Computed values

Crystal  Space group  Method  Result
Na₂O  P6₃/mmc, #194  GGA-PBE  conventional cell volume 82.16 Å³; number of formula units Z 2
TaRu₃  P6₃/mmc, #194  HSEsol+SOC  volume of the unit cell (Z = 2) 112.5 Å³